Simulation summary

[MACE-MPA-0 (machine-learned potential)] GeC2O6 (C222): unit cell volume = 193.8 Å³, number of formula units Z = 2
[LDA] Ba2AuAgAs2 (Amm2): unit cell volume = 310.2 Å³, number of formula units Z = 2